{"formula": "Ca2Cu2Si3", "sg": "Cmcm", "xc": "r²SCAN", "unit cell volume [Å³]": 499.8, "number of formula units Z": 4}